First-principles data

Q: What does r2SCAN give for RbNa2TaS4 (space group I-42m)?
A: The volume of the unit cell is 451.2 Å³, the number of atoms in the cell is 16 and the volume per atom is 28.20 Å³.

Task: estimate the r2SCAN+U+rVV10 result for Fe9O10 (space group P-1).
Answer: unit cell volume 201.6 Å³ and number of formula units Z 1